First-principles data

DFT-r2SCAN gives the CoFe2Ni (110) surface (P4/mmm) (4.1 Å thin film) a computed band gap of 0.00 eV.

DFT-HSE06 gives GeO4Ti (Pmn2_1) a computed band gap of 3.31 eV.